First-principles data

Compound & Space group & Theory & Remark & Formation energy [eV/atom] \\
\hline
Ga2Ge2SeS & R3m & r2SCAN+D4 & - & -0.45 \\
VAu$_{3}$ & Pm$\bar{3}$m & RPA@PBEsol & doubtful: it includes the strain energy of another functional's geometry & 0.07 \\
chalcopyrite BeSiAs2 & I-42d & r2SCAN meta-GGA & - & -0.30 \\
PtNi$_{3}$Al$_{4}$ & Im$\bar{3}$m & RPA@PBEsol & doubtful: it includes the strain energy of another functional's geometry & -0.69 \\